Computed values

Crystal  Symmetry  Theory  Vibrational free energy (50 K) [meV/atom]  Vibrational free energy (100 K) [meV/atom]  Vibrational free energy (200 K) [meV/atom]  Vibrational free energy (298 K) [meV/atom]  Vibrational free energy (600 K) [meV/atom]  Vibrational free energy (1000 K) [meV/atom]
Ba2HgS3  Pnma, orthorhombic  r2SCAN+rVV10  25  19  -6  -42  -196  -460
Mn3Rb2S4  Ibam, orthorhombic  r2SCAN+rVV10  32  28  7  -23  -160  -401